tetragonal CoPtNi₂Al₄ intermetallic (space group P4mm)
functional: PBEsol+SOC
magnetic moment per formula unit: 0.39 μB

Na2PdH2 (space group I4/mmm)
functional: r2SCAN
total spin moment per formula unit: 0.00 μB

monoclinic Fe₄BeSi₅ (iron beryllium silicide) (space group C2/m)
functional: r2SCAN
net moment per formula unit: 0.00 μB

cubic Mn₄Ru₈SbAs₃ (space group Pm3̄m)
functional: PBEsol
remark: another spin order may be lower
magnetic moment: 15.93 μB per formula unit

Rb2LiCrI6 (space group P-3m1)
functional: AM05+U+SOC
remark: other calculations of this phase find no net moment
magnetic moment per formula unit: 3.02 μB

Ba2S3 (space group I41md)
functional: HSEsol
net moment m per formula unit: 0.00 μ_B

trigonal TlCr(SO₄)₂ (space group P3̄)
functional: r2SCAN
remark: the magnetic order is undecided
total magnetic moment per formula unit: 3.0 μB

Li2GdAlNb20O32 (space group P1)
functional: r2SCAN
remark: the magnetic order is undecided
net magnetic moment: 7.00 μB per formula unit